DFT results

Compound, Symmetry, Functional, Highest phonon frequency [cm-1], Highest longitudinal phonon frequency at gamma [cm-1], Mean phonon frequency [cm-1], Debye temperature of the mean phonon frequency [K], Widest phonon gap [cm-1], Zero point energy [meV/atom]
CdCsDyTe3, Cmcm, r2SCAN+rVV10, 174, 174, 89, 171, 0, 16.5